Calculated properties

Task: estimate the r²SCAN result for tetragonal Sc₃TaRh₁₂ (space group P4/mmm, tetragonal).
Answer: ε2 at 3 eV excluding the intraband (Drude) term 19 and ε2 at 5 eV excluding the intraband (Drude) term 9.0

Q: What does r²SCAN give for MgPtCu2 (space group I-4m2)?
A: The hyperbolic spectral bandwidth Δ(ħω) is 0.00 eV and the average interband ε₂ between 800 and 2500 nm is 25.

Q: What does r²SCAN give for orthorhombic ScPd₂Si (space group Pnma, orthorhombic)?
A: The shear modulus of elasticity is 57 GPa and the Young modulus is 152 GPa.

Task: estimate the r²SCAN result for monoclinic Ag₇Zn₃ (space group C2/m, monoclinic).
Answer: ε2 at 3 eV excluding the intraband (Drude) term 5.1 and ε2 at 5 eV excluding the intraband (Drude) term 3.6

Q: What does r²SCAN give for orthorhombic Gd₂Ir₂Be (space group Immm, orthorhombic)?
A: The net magnetization is 1.77 T and the spin polarisation at the Fermi level is -7 %.

Q: What does r²SCAN give for rhombohedral Zn₄SeS₃ (space group R3m, rhombohedral)?
A: The in-plane (ab) hole effective mass is 0.61 m_0 and the hole eff. mass (c direction) is 29 m_0.

Q: What does r²SCAN give for CaIn5O8 (space group F-43m)?
A: The color coordinate L* is 22, the CIELAB a* is 13, the b* (CIELAB color) is -13 and the chroma C* is 18.

Task: estimate the GGA-PBEsol result for cubic NiIn₄ (space group Im3̄m, cubic) (remark: without LO-TO splitting).
Answer: top zone-centre optical mode 221 cm-1

Task: estimate the r²SCAN result for orthorhombic Ba₂Pt₂Zn (space group Fdd2, orthorhombic).
Answer: Ba 5p electron count per atom (filled states) 6.0, centroid of the occupied Ba 5p PDOS (EF = 0) -13.99 eV, Pt 5d electron count per atom (filled states) 9.4, centroid of the occupied Pt 5d PDOS (EF = 0) -3.01 eV, Zn 3d electron count per atom (filled states) 10 and centroid of the occupied Zn 3d PDOS (EF = 0) -7.35 eV

Task: estimate the r2SCAN+rVV10 with HSE06 band edges result for tellurium on the cadmium site in cubic Cd₃BeTe₄ (space group P4̄3m, cubic) (remark: further charges may be stable).
Answer: zero-phonon line energy E_ZPL for capture of a hole by the defect with charge -2 1.28 eV, dFC (hole capture, initial charge state -2) 0.32 eV, ⟨ħω⟩ (h⁺ capture, initial q = -2) 15 meV, ΔEb (classical, nonradiative hole capture, q = -2) 0.73 eV, photoluminescence peak energy for radiative recombination of a valence-band hole with the defect in charge state -2 0.96 eV and emission FWHM at 300 K for hole capture in charge state -2 0.31 eV

Q: What does HSE06+BSE give for rhombohedral PbB₂SnO₆ (space group R3̄, rhombohedral) (+3% uniaxial strain along [0001])?
A: The binding energy of the lowest Q = 0 exciton is 0.687 eV, the lowest bright exciton energy is 4.896 eV and the refractive index at 589 nm including excitonic effects is 2.070.

Q: What does r2SCAN with HSE06 band edges give for substitutional sulfur on the fluorine site in monoclinic ZrF₄ (zirconium tetrafluoride) (space group P2₁/c, monoclinic) (site 4e at 0.14 0.66 0.52, in the growth that favours it most) (remark: further charges may be stable)?
A: The defect formation enthalpy with the Fermi energy at midgap is 2.56 eV.

Q: What does r²SCAN give for monoclinic Na₂RuOsO₆ (space group P2₁/c, monoclinic)?
A: The energy above the ground-state hull is 7 meV per atom, the cohesive energy is 4.78 eV/atom, the ρ is 6.72 g/cm3 and the spin-orbit-corrected formation energy per atom is -1.425 eV/atom.

Q: What does HSE give for tetragonal InGa₂Zn (space group P4/mmm, tetragonal) (remark: doubtful: it relaxed to a cell whose proportions differ from the given one's by over 8%)?
A: The mean atomic volume is 20.4 Å^3/atom.

Q: What does r²SCAN give for tetragonal Tl₂CuPdF₆ (space group I4/mmm, tetragonal)?
A: The nearest-neighbour bond length d(Cu–F) is 1.92 angstrom, the nearest-neighbour bond length d(Pd–F) is 2.15 angstrom and the nearest-neighbour bond length d(Tl–F) is 2.90 angstrom.

Q: What does HSE give for hexagonal WPd₃ (space group P6₃/mmc, hexagonal) (on the lattice of WRh3)?
A: The near-Fermi-level density of states (DOS, window half-width ≈ 0.2 eV) is 0.556 states/eV per atom.